HfTi$_{5}$Fe$_{6}$ in Cmmm was studied in DFT-r2SCAN, where its states at the Fermi level equals 0.17 per eV per atom.
MgPdCuSi in F$\bar{4}$3m was studied in DFT-r2SCAN, where its states at the Fermi level equals 0.25 per eV per atom.
Nb$_{3}$Mo$_{3}$B$_{4}$ in Amm2 was studied in DFT-r2SCAN, where its states at the Fermi level equals 0.35 per eV per atom.
Within DFT-r2SCAN, Ta$_{6}$Mo$_{5}$Au in Immm is found to have a states at the Fermi level of 0.49 per eV per atom.
Rh$_{2}$VSi in I4/mmm was studied in DFT-r2SCAN, where its states at the Fermi level equals 0.61 per eV per atom.
ScMgNi$_{2}$ in Fm$\bar{3}$m was studied in DFT-r2SCAN, where its states at the Fermi level equals 0.71 per eV per atom.
Within DFT-r2SCAN, TiTa$_{3}$Se$_{6}$ in P6$_{3}$22 is found to have a states at the Fermi level of 0.15 per eV per atom.
Within r²SCAN+rVV10, SrVP in P4/nmm is found to have a states at the Fermi level of 0.20 per eV per atom.
SrRhPdBi$_{2}$ in P2$_{1}$/m was studied in r²SCAN+rVV10, where its states at the Fermi level equals 0.49 per eV per atom.
SrLa$_{2}$Zn$_{9}$ in R$\bar{3}$m was studied in DFT-r2SCAN, where its states at the Fermi level equals 0.52 per eV per atom.
Within DFT-r2SCAN, La8Ag2Zn in C2/m is found to have a states at the Fermi level of 1.12 per eV per atom.
Within DFT-r2SCAN, Y$_{4}$Ni$_{3}$Ge$_{12}$ in Pmm2 is found to have a states at the Fermi level of 0.26 per eV per atom.
Within DFT-r2SCAN, La$_{4}$Fe$_{3}$Al$_{16}$ in P4/mmm is found to have a states at the Fermi level of 0.31 per eV per atom.
Within DFT-r2SCAN, ZrNiGa2 in I4mm is found to have a states at the Fermi level of 0.37 per eV per atom.
Sc$_{5}$MnCo$_{6}$ in Immm was studied in DFT-r2SCAN, where its states at the Fermi level equals 0.41 per eV per atom.
Within DFT-r2SCAN, SrCu$_{3}$Ge in P4/nmm is found to have a states at the Fermi level of 0.49 per eV per atom.
Zr2MoGe6 in C222 was studied in DFT-r2SCAN, where its states at the Fermi level equals 0.24 per eV per atom.
TaV$_{2}$Mn$_{3}$ in P4/mmm was studied in DFT-r2SCAN, where its states at the Fermi level equals 0.42 per eV per atom.
Mg3PdPt2 in P4/mmm was studied in DFT-r2SCAN, where its states at the Fermi level equals 0.20 per eV per atom.
La$_{2}$PtAl$_{3}$ in R$\bar{3}$m was studied in DFT-r2SCAN, where its states at the Fermi level equals 0.46 per eV per atom.
Sr$_{2}$Pd$_{3}$Ga$_{9}$ in C2/c was studied in DFT-r2SCAN, where its states at the Fermi level equals 0.19 per eV per atom.
MgAg$_{3}$Ga$_{7}$ in P3m1 was studied in DFT-r2SCAN, where its states at the Fermi level equals 0.34 per eV per atom.
Ba6AgZn2 in Immm was studied in DFT-r2SCAN, where its states at the Fermi level equals 0.69 per eV per atom.
Within DFT-r2SCAN, Ti$_{4}$Ni$_{15}$Pd in P4/mmm is found to have a states at the Fermi level of 0.54 per eV per atom.